{"compound": "Hg3SeS2", "space_group": "Cmc21", "method": "r2SCAN+rVV10", "distance between the nearest mercury and sulfur atoms [angstrom]": 2.55, "distance between the nearest mercury and selenium atoms [angstrom]": 2.65}
{"compound": "NdZnSbO", "space_group": "P4/nmm", "method": "r2SCAN", "B/G": 2.40, "longitudinal sound velocity vL [km s⁻¹]": 3.95, "transverse sound velocity [km s⁻¹]": 2.05, "Debye-averaged speed of sound [km s⁻¹]": 2.29, "ΘD [K]": 248, "κph,min [W/(m·K)]": 0.59}